## MgPd2Al (space group Fm-3m)
r2SCAN meta-GGA results
λ_dip (reflectance): 420 nm
R_min at the reflectivity dip: 27 %

## YZrNbN3 (space group P21/m)
r2SCAN meta-GGA results
λ_dip (reflectance): 490 nm
R_min at the reflectivity dip: 31 %

## Ca2Au3InGe4 (space group P-4m2)
r2SCAN meta-GGA results
λ_dip (reflectance): 720 nm
R_min at the reflectivity dip: 49 %

## LaMg11Ni (space group C2/m)
r2SCAN meta-GGA results
λ_dip (reflectance): 470 nm
R_min at the reflectivity dip: 68 %